La₁₆Mg₃Ni₄Al [R3m, rhombohedral]
functional: DFT (r2SCAN)
interstitial electron count per f.u.: 0.03